First-principles data

- Ba2PtAu (space group Fm-3m), 197Au Mössbauer spectrum: r2SCAN meta-GGA quadrupole splitting (QS) at the Au site 0.00 mm/s